[DFT (r2SCAN)] beryllium mercury zinc telluride (Be2HgZnTe4) (#156): volume of the conventional unit cell = 217.0 Å³, number of formula units Z = 1
[r2SCAN+rVV10] LaCuMgS3 (Cmcm): volume of the conventional unit cell (24 atoms) = 457.4 Å³
[PET-OMat-S (machine-learned potential)] PdCu2Cd2 (R-3m): volume of the conventional unit cell (hexagonal axes) = 242.9 Å³, number of formula units Z = 3
[MACE-MPA-0 (machine-learned potential)] V-Ag compound VAg2 (#63) (remark: not the ground state): volume of the conventional unit cell (12 atoms) = 203.6 Å³